Computed values

antifluorite Rb₂S (Fm-3m) was studied in PW91 (remark: doubtful), where its hole mass (harmonic mean over directions) equals 2.721 m_e.